Simulation summary

Formula & Space group & Functional & Unit cell volume [Å³] & Number of atoms in the cell \\
\hline
CaGa$_2$Ge$_2$ & I4/mmm & r2SCAN & 212.2 & 10 \\